First-principles data

## Zr4V3Mn5 (Amm2)
r²SCAN+SOC results
spin magnetisation: 0.29 T

## Y2ZrAs3 (I4/mmm)
HSE results
lowest optical-branch frequency at the BZ center (negative for an imaginary mode): 84.25 1/cm

## CaAg4Al4 (I4/m)
r²SCAN results
ρλ figure of merit along the worst transport axis: 36.3 ×10⁻¹⁶ Ω m²

## V3Cr2Fe (P4/mmm)
r²SCAN results
vanadium 3d density of states at the Fermi energy per eV per vanadium atom: 0.43
chromium 3d density of states at the Fermi energy per eV per chromium atom: 0.29
iron 3d density of states at the Fermi energy per eV per iron atom: 0.21

## ZnHfN2 (P3m1), temperature: 600, carriers: electrons, doping: 19
r²SCAN's bands with HSE06's correction to the gap (with spin-orbit coupling) results
theoretical E_gap with SO coupling: 3.31 eV

## ordered MgZn0.5Cd0.5PtO4 (Imm2), -1% uniaxial strain along [010]
GGA-PBEsol results
strain-induced change in total energy: 0.786 meV per atom
tension-positive uniaxial stress: -2.140 GPa

## ScRu2Si2 (I4/mmm)
r²SCAN results
ρ: 6.43 g cm⁻³
E_compound − E_competing phases: 26 meV per atom
cohesive energy per atom: 6.04 eV/atom
total DOS at the Fermi energy: 0.48 per eV per atom

## CaHfSi2O7 (C2)
r²SCAN results
heat of formation: -3.37 eV/atom

## InAu2Sb (P1)
r²SCAN results
theoretical band-gap energy: 0.00 eV

## PdAgCu (P3m1)
r²SCAN results
average volume per atom: 14.6 A^3/atom

## Cu2HgPbS2Te2 (Fmm2)
HISS results
electronic density of states near the Fermi level (within about 0.2 eV): 0.024 states/eV per atom

## RbGaHfBr6 (P-31c)
r²SCAN+rVV10 shifted to the HSE06 gap results
zero-frequency electronic refractive index: 1.94
electronic dielectric constant: 3.76
real part of the complex refractive index at 589 nm: 2.04
long-wavelength birefringence: 0.114
birefringence (λ = 589 nm): 0.170
Abbe coefficient: 11

## KAg3S2 (Fd-3m)
r²SCAN results
CBM effective mass: 0.30 m0

## β-strontium carbodiimide (R-3m)
r²SCAN results
temperature coefficient of the valence band edge at room temperature (fixed lattice): 0.62 meV/K
fixed-lattice zero-point renormalisation of the valence band edge: 214 meV
electron–phonon renormalisation of the valence band maximum at room temperature with fixed lattice parameters: 339 meV

## Ca3Ni4Ga2 (C2/m)
r²SCAN results
real part of the dielectric function at 633 nm: -4.0
dielectric loss factor ε″ at 633 nm wavelength: 13

## ScIn3Se6 (P3m1)
r²SCAN+rVV10 results
heat of formation: -0.99 eV/atom

## molybdenum(IV) telluride (MoTe2) (P2_1/m), single barium impurity atom
r²SCAN+rVV10 results
remark: it replaces Te; with a chemical potential of -0.29 eV for the replaced atom
solution energy referenced to the solute's elemental chemical potential: -1.54 eV

## EuFeOSe (P4/nmm)
r²SCAN results
shortest Eu–O distance: 2.28 angstrom
shortest Fe–Se distance: 2.53 angstrom

## ordered Rb0.5Na0.5Cu2Cl2I (Pm)
r²SCAN results
heat of formation: -1.01 eV/atom

## BaSrMn2O5 (P4/mmm), at 300 K
r²SCAN+U results
frequency below which phonons contribute 50% of κ_L in 100 nm grains: 119 1/cm
frequency below which phonons contribute 90% of κ_L in 100 nm grains: 285 1/cm

## Na2AuAs (Cmcm)
r²SCAN results
ω_LO,max: 247 1/cm

## BaTa2S6 (P-31m)
LDA results
reciprocal of the direction-averaged inverse hole effective mass: 0.515 m0
elastic stiffness coefficient c11: 97.31 GPa
elastic stiffness coefficient c12: 59.61 GPa
elastic stiffness coefficient c13: 25.84 GPa
elastic stiffness coefficient c33: 45.52 GPa

## Cu5ZnSe4 (P-4), (001) surface
r²SCAN results
surface energy: 0.40 J/m^2

## orthorhombic yttrium tungstate
r²SCAN results
CBM effective mass: 1.70 m0